Computed values

Formula & Space group & Theory & Remark & Result & expt. \\
\hline
orthorhombic NaAuS (sodium gold sulfide) & Ccce & r²SCAN & - & energy above hull 0.0 meV/atom; cohesive energy 3.27 eV/atom; density 6.06 g/cm³; formation energy with spin-orbit coupling -0.779 eV/atom & - \\
orthorhombic Sr2IrO5 (strontium iridium oxide) & Pnma & r²SCAN & - & energy above hull 2 meV/atom; cohesive energy 5.18 eV/atom; density 6.87 g/cm³; formation energy with spin-orbit coupling -2.075 eV/atom & - \\
monoclinic BaPrAlSe4 (barium praseodymium aluminum selenide) & P21/m & r2SCAN+rVV10 & 4f levels left out & energy above hull 12 meV/atom; density 5.16 g/cm³ & - \\
triclinic C14H14Cu2I2N4 & P-1 & r2SCAN+rVV10 & - & energy above hull 225 meV/atom; cohesive energy 4.77 eV/atom; density 2.52 g/cm³; formation energy with spin-orbit coupling -0.021 eV/atom & - \\
rhombohedral ZnZrO3 (zinc zirconium oxide) & R-3c & r²SCAN & - & energy above hull 98 meV/atom; cohesive energy 5.94 eV/atom; density 5.65 g/cm³ & - \\
Mg30SnVO32 & P4/mmm & r2SCAN+U & - & energy above hull 76 meV/atom; density 3.81 g/cm³; formation energy with spin-orbit coupling -2.904 eV/atom & - \\
tetragonal Ce3Ti2N6 (cerium titanium nitride) & I4/mmm & r²SCAN & - & energy above hull 0.0 meV/atom; cohesive energy 6.31 eV/atom; density 6.67 g/cm³ & - \\
trigonal CaBPO5 & P3121 & r²SCAN & - & energy above hull 0.0 meV/atom; cohesive energy 6.10 eV/atom; density 3.16 g/cm³ & density 3.15 g/cm³ (trigonal, X-ray density) \\